Simulation summary

Compound & Symmetry & Theory & Largest unsigned sphere-projected magnetic moment among vanadium sites [μB] \\
\hline
CdV2(P2O7)2 & P-1 & hybrid DFT (HSE06) & 1.53 \\